Calculated properties

Calculations on monoclinic Cd1 Mg1 Te4 Zn2 in Cm, no. 8 with HSE06 yield a volume of the unit cell of 506.9 Å³ and a number of formula units Z of 2.
Calculations on orthorhombic C1 N2 Ta1 W2 in Amm2, no. 38 with PET-OMAD-S (machine-learned potential) yield a volume of the unit cell of 124.6 Å³, a number of atoms in the cell of 12 and a volume per atom of 10.39 Å³.
With PBE+D3(BJ), we obtain for tetragonal Cl1 F1 Rb2 in P4/mmm, no. 123 a volume of the unit cell (4 atoms) of 124.6 Å³.
With HSE03, we obtain for orthorhombic Ge3 Nb4 Si1 Ta4 in Amm2, no. 38 a volume of the unit cell (24 atoms) of 408.7 Å³.
Calculations on cubic MnV2O4 with r²SCAN yield a volume of the unit cell (56 atoms) of 607.6 Å³ and a volume per atom of 10.85 Å³.
Calculations on rhombohedral Bi1 O3 Ru1 in R3c, no. 161 with MACE-MPA-0 (machine-learned potential) yield a volume of the unit cell (hexagonal axes, Z = 6) of 383.5 Å³.
With r²SCAN, we obtain for Y3AlAs4 in R3m a volume of the unit cell (hexagonal axes, 24 atoms) of 740.5 Å³.
Calculations on MgB2C2 in Pnnm with r²SCAN yield a volume of the unit cell (10 atoms) of 92.00 Å³.
Calculations on tetragonal Ag1 B2 Li1 O4 in I-4, no. 82 with optB86b-vdW yield a volume of the unit cell of 137.4 Å³ and a number of atoms in the cell of 16.
With r2SCAN+rVV10, we obtain for tetragonal Cl3 Fr1 Tl2 in I4/mmm, no. 139 a volume of the unit cell (12 atoms) of 436.8 Å³.
With LDA, we obtain for tetragonal Cu1 La1 O1 Se1 in P4/nmm, no. 129 a volume of the unit cell (Z = 2) of 135.2 Å³.
Calculations on Ni5Ge in P-1 with HSE06 (remark: doubtful) yield a volume of the unit cell of 68.24 Å³, a number of formula units Z of 1 and a volume per atom of 11.37 Å³.